crystal, symmetry, functional, "calculated excess of the least direct gap over the band gap, by the optimally tuned hybrid [eV]"
MgZn3Se4, I-42m, "an optimally tuned hybrid (PBE-based, with a spin-orbit correction)", 0.00